First-principles data

We ran PBE+U on rhombohedral V$_3$CaO$_6$ [#160] and found that its cell volume (hexagonal axes, 30 atoms) is 327.0 Å³. We ran rev-vdW-DF2 on tetradymite-type Sb$_2$Te$_2$Se and found that its conventional cell volume (hexagonal axes, Z = 3) is 464.5 Å³ and its volume per atom is 30.97 Å³. When tetragonal Pd$_5$ScAs [#123] is calculated with r²SCAN, the volume of the conventional unit cell is 112.1 Å³, the number of formula units Z is 1 and the volume per atom is 16.02 Å³. When tetragonal Co$_4$RhTi$_5$ [#123] is calculated with SevenNet-l3i5 (machine-learned potential), the cell volume (10 atoms) is 135.5 Å³ and the volume per atom is 13.55 Å³. When monoclinic NbRuCa$_2$O$_6$ [#12] is calculated with MACE-MPA-0 (machine-learned potential), the unit cell volume is 245.9 Å³, the number of formula units Z is 2 and the volume per atom is 12.29 Å³. When tetragonal Zn$_2$Co$_3$ [#123] is calculated with MACE-MPA-0 (machine-learned potential), the conventional cell volume (Z = 2) is 119.8 Å³. We ran EAM (force field) on monoclinic Pd$_4$NiCo$_2$Fe [#6] and found that its unit cell volume (8 atoms) is 105.7 Å³. We ran r²SCAN+SOC on monoclinic GaZr$_2$Hf$_2$Si [#5] and found that its cell volume V (12 atoms) is 233.6 Å³. When orthorhombic AlB$_4$N$_5$ [#42] is calculated with PBE+D3(BJ), the cell volume (40 atoms) is 401.4 Å³. We ran GGA-PBEsol on triclinic Tl$_2$SiSe$_3$ [#2] and found that its volume of the unit cell (Z = 2) is 334.8 Å³. We ran GGA-PBE on trigonal AlGaInSb$_3$ [#156] and found that its volume of the conventional unit cell (Z = 1) is 193.4 Å³. When rhombohedral GaLiF$_4$ [#166] is calculated with GGA-PBE, the unit cell volume (hexagonal axes) is 189.8 Å³ and the number of atoms in the cell is 18. When Mo [Im-3m] is calculated with GGA-PBEsol, the unit cell volume is 30.64 Å³, the number of atoms in the cell is 2 and the volume per atom is 15.32 Å³. We ran r²SCAN on WRh2 [P21/m] and found that its unit cell volume (12 atoms) is 170.9 Å³ and its volume per atom is 14.24 Å³. We ran GFN1-xTB (tight binding) on trigonal NbMoW$_2$S$_8$ [#156] and found that its cell volume V is 204.0 Å³ and its number of formula units Z is 1. When rhombohedral RuAg$_2$Br$_6$ [#148] is calculated with r²SCAN+rVV10, the cell volume V (hexagonal axes, Z = 3) is 701.5 Å³.